DFT results

DFT-PBEsol gives Sn3Ge3SeS2Te3 (Cm) a unit cell volume of 613.1 Å³ and a number of atoms in the cell of 24.